{"formula": "cubic Co8PdS8", "sg": "Fm-3m, #225", "case": "neutral sulfur vacancy, lattice site 24e, (x, y, z) = (0.25, 0, 0), at the S-rich chemical potential", "xc": "DFT-r2SCAN", "formation energy [eV]": 3.75}
{"formula": "triclinic C4HfNb4W", "sg": "P-1, #2", "case": "neutral carbon vacancy (next to 1 Hf, 3 Nb and 2 W), supercell size: 30 atoms, reference: pure elements", "xc": "DFT-PBEsol", "formation energy [eV]": 1.15}
{"formula": "tetragonal MgO2Zn", "sg": "P-421m, #113", "case": "neutral zinc vacancy (site 1 of 2), supercell size: 32 atoms, reference: pure elements", "xc": "MACE-MPA-0+D3(BJ) (machine-learned potential)", "formation energy [eV]": 4.83}
{"formula": "monoclinic Hf3PtS4Te4", "sg": "P2/m, #10", "case": "neutral sulfur self-interstitial, supercell size: 24 atoms, reference: pure elements", "xc": "rVV10", "formation energy [eV]": -0.30}
{"formula": "tetragonal C2NNbTi2", "sg": "I4mm, #107", "case": "neutral carbon self-interstitial, supercell size: 30 atoms, reference: pure elements", "xc": "DFT-PBEsol", "formation energy [eV]": 4.41}
{"formula": "tetragonal AgAlCd2Se4", "sg": "I-42m, #121", "case": "neutral silver vacancy, Ag-rich limit", "xc": "r2SCAN+rVV10", "formation energy [eV]": 1.03}
{"formula": "trigonal In6P5Sb", "sg": "P3m1, #156", "case": "neutral phosphorus vacancy (site 5 of 5), supercell size: 36 atoms, reference: pure elements", "xc": "DFT-r2SCAN", "formation energy [eV]": 2.05}
{"formula": "Li2SrSe2", "sg": "P-3m1", "case": "neutral Sr interstitial, 30-atom cell, from the pure elements", "xc": "DFT-r2SCAN", "formation energy [eV]": 3.05}
{"formula": "tetragonal NiP4Si3", "sg": "I-42m, #121", "case": "neutral silicon vacancy, Si-rich limit", "xc": "DFT-r2SCAN", "formation energy [eV]": 2.28}
{"formula": "WRu7", "sg": "P-6m2", "case": "neutral Ru vacancy, Ru-rich", "xc": "DFT-r2SCAN", "formation energy [eV]": 2.87}
{"formula": "monoclinic Mo3NbS2Se6", "sg": "Cm, #8", "case": "neutral selenium-on-molybdenum antisite defect (site 1 of 3), supercell size: 24 atoms, reference: pure elements", "xc": "mBEEF", "remark": "doubtful: it includes the strain energy of another functional's geometry", "formation energy [eV]": 5.47}
{"formula": "trigonal Al8Ca3Y", "sg": "P3m1, #156", "case": "neutral interstitial boron atom, supercell size: 36 atoms, reference: pure elements", "xc": "DFT-HSE06", "remark": "doubtful: it includes the strain energy of another functional's geometry", "formation energy [eV]": 1.43}